First-principles data

Formula & Symmetry & Functional & Calculated G₀W₀ gap [eV] \\
\hline
Hg2OCl2 & P-1, triclinic & G0W0@r²SCAN & 3.18 \\